Computed values

| crystal | space group | functional | undoped conductivity over relaxation time (best conducting, 600 K) [×10¹⁸ per Ω m s] | undoped conductivity over relaxation time (best conducting, 900 K) [×10¹⁸ per Ω m s] | undoped conductivity over relaxation time (second, 600 K) [×10¹⁸ per Ω m s] | undoped conductivity over relaxation time (second, 900 K) [×10¹⁸ per Ω m s] | undoped conductivity over relaxation time (third, 600 K) [×10¹⁸ per Ω m s] | undoped conductivity over relaxation time (third, 900 K) [×10¹⁸ per Ω m s] |
|---|---|---|---|---|---|---|---|---|
| Ag9GaS6 | P1, no. 1 | HSE06 + spin-orbit coupling | 0.0012 | 0.040 | 0.0011 | 0.035 | 0.00094 | 0.031 |